Computed values

formula	space group	case	functional	remark	result
c-boron nitride	-	hole carriers	HSE06 with spin–orbit coupling	-	absolute Seebeck coefficient S(T = 300 K) at doping level N = 1e+18 cm⁻³ 588 μV/K; absolute Seebeck coefficient S(T = 300 K) at doping level N = 1e+19 cm⁻³ 391 μV/K; absolute Seebeck coefficient S(T = 300 K) at doping level N = 1e+20 cm⁻³ 202 μV/K; absolute Seebeck coefficient S(T = 300 K) at doping level N = 1e+21 cm⁻³ 60 μV/K
β-silver metavanadate	Cm	hole carriers	HSE06 with spin–orbit coupling	The holes are so heavy that they may hop rather than move in bands, which the calculation assumes	absolute Seebeck coefficient S(T = 300 K) at doping level N = 1e+18 cm⁻³ 761 μV/K; absolute Seebeck coefficient S(T = 300 K) at doping level N = 1e+19 cm⁻³ 563 μV/K; absolute Seebeck coefficient S(T = 300 K) at doping level N = 1e+20 cm⁻³ 364 μV/K; absolute Seebeck coefficient S(T = 300 K) at doping level N = 1e+21 cm⁻³ 159 μV/K
C6H8AgIN2	P-1	conduction electrons	HSE06 with spin–orbit coupling	-	absolute Seebeck coefficient S(T = 300 K) at doping level N = 1e+18 cm⁻³ -612 μV/K; absolute Seebeck coefficient S(T = 300 K) at doping level N = 1e+19 cm⁻³ -414 μV/K; absolute Seebeck coefficient S(T = 300 K) at doping level N = 1e+20 cm⁻³ -217 μV/K; absolute Seebeck coefficient S(T = 300 K) at doping level N = 1e+21 cm⁻³ -51 μV/K
K2CdCr2O8·2H2O	P-1	conduction electrons	HSE06 with spin–orbit coupling	-	absolute Seebeck coefficient S(T = 300 K) at doping level N = 1e+18 cm⁻³ -696 μV/K; absolute Seebeck coefficient S(T = 300 K) at doping level N = 1e+19 cm⁻³ -497 μV/K; absolute Seebeck coefficient S(T = 300 K) at doping level N = 1e+20 cm⁻³ -301 μV/K; absolute Seebeck coefficient S(T = 300 K) at doping level N = 1e+21 cm⁻³ -117 μV/K
Ba8 Bi4 F2 O1	I4/mmm	conduction electrons	HSE06 with spin–orbit coupling	-	absolute Seebeck coefficient S(T = 300 K) at doping level N = 1e+18 cm⁻³ -439 μV/K; absolute Seebeck coefficient S(T = 300 K) at doping level N = 1e+19 cm⁻³ -242 μV/K; absolute Seebeck coefficient S(T = 300 K) at doping level N = 1e+20 cm⁻³ -76 μV/K
Cu3 Se1 Ta1 Te3	R3m	conduction electrons	HSE06 with spin–orbit coupling	-	absolute Seebeck coefficient S(T = 300 K) at doping level N = 1e+18 cm⁻³ -624 μV/K; absolute Seebeck coefficient S(T = 300 K) at doping level N = 1e+19 cm⁻³ -426 μV/K; absolute Seebeck coefficient S(T = 300 K) at doping level N = 1e+20 cm⁻³ -232 μV/K; absolute Seebeck coefficient S(T = 300 K) at doping level N = 1e+21 cm⁻³ -70 μV/K
B1 potassium hydride	-	hole carriers	r2SCAN with spin–orbit coupling	-	absolute Seebeck coefficient S(T = 300 K) at doping level N = 1e+18 cm⁻³ 764 μV/K; absolute Seebeck coefficient S(T = 300 K) at doping level N = 1e+19 cm⁻³ 566 μV/K; absolute Seebeck coefficient S(T = 300 K) at doping level N = 1e+20 cm⁻³ 370 μV/K; absolute Seebeck coefficient S(T = 300 K) at doping level N = 1e+21 cm⁻³ 188 μV/K
MgHgTe2	R3m	holes	r2SCAN with spin–orbit coupling	The undoped crystal's own electrons and holes change the coefficient by 10 μV/K or more up to 10¹⁸ per cm³ at 600 K and up to 10¹⁹ at 900 K, and the second set's often at heavier doping and lower temperature too. Those values, of which some even have their sign reversed, hang on the gap, and on giving electrons and holes the same relaxation time. r2SCAN usually makes a gap too narrow. HSE06 gives these bands a gap of 0.74 eV	absolute Seebeck coefficient S(T = 300 K) at doping level N = 1e+18 cm⁻³ 384 μV/K; absolute Seebeck coefficient S(T = 300 K) at doping level N = 1e+19 cm⁻³ 209 μV/K; absolute Seebeck coefficient S(T = 300 K) at doping level N = 1e+20 cm⁻³ 104 μV/K; absolute Seebeck coefficient S(T = 300 K) at doping level N = 1e+21 cm⁻³ 27 μV/K